Calculated properties

CsLi2Br3 in Immm by r²SCAN+rVV10 -> electron mass (along a) 0.36 m_e, electron mass (along c) 0.39 m_e, electron mass (along b) 0.40 m_e
VW8Mo4 in R-3m by PET-OMat-S (machine-learned potential) -> lowest optical phonon at the zone centre (negative if imaginary) 78.13 cm⁻¹
P-4m2 Ga2AsP(100) [zincblende (110)]/F-43m GaAs(110) by r²SCAN+rVV10 -> work of separation 1.87 J/m², shortest distance across 2.37 Å, interface dipole 0.0512 eV
Ga2SSe2 in I41md, no. 109 by r²SCAN -> mean electron mass 0.24 electron masses
Li2TcBr6 in R-3 by r²SCAN+rVV10 -> hole mass (in the ab plane) 4.9 m_e, hole mass (along c) 3.9 m_e
Pmc21 AlGaN2(100) [wurtzite (11-20)] grown on Fm-3m ZrO2(110) by r²SCAN+rVV10 with HSE06 band edges -> valence offset (film less substrate) 1.74 eV, conduction offset (film less substrate) 1.13 eV
La4FeOS6 in P63mc, no. 186 by r²SCAN -> other spins edge below the valence band top 0.55 eV, other spins edge above the conduction band bottom 1.54 eV
Zn2SnSiO6 in R3, no. 146, (11-20) in-plane biaxial strain of +2.4% by r²SCAN -> volume 10.1 Å³ per atom
Mg2Zn3S4Te in R3m, no. 160, (0001) in-plane biaxial strain of -1.5% by PBEsol -> lowest optical phonon at the zone centre (negative if imaginary) 21.00 cm⁻¹
InSb3SeTe5 in R3m by HSE06+D3(BJ) -> theoretical band gap 0.38 eV
Y3Sc3IrGe2 in Amm2, no. 38 by r²SCAN -> field gradient Vzz (Ge) -0.59 ×10²¹ V/m², quadrupole coupling size (Ge) 2.81 MHz, highest NQR line (Ge) 0.467 MHz
C10H6CuN4NiS4 in P42/mmc, no. 131 by r²SCAN+rVV10 -> mean spins with what they induce (Cu) 1 μB
HfCuSi in P4/nmm, no. 129 by r²SCAN -> permittivity at 633 nm (ε1) 6.6, permittivity at 633 nm (ε2) 15
HgBe5I12 in P1, no. 1 by r²SCAN -> energy of formation -0.61 eV per atom
Ag2ScGe in P4/mmm, no. 123 by MS0 -> volume 17.9 Å³ per atom
Lu2ScInN in P4/mmm, no. 123 by AM05 -> volume 19.0 Å³ per atom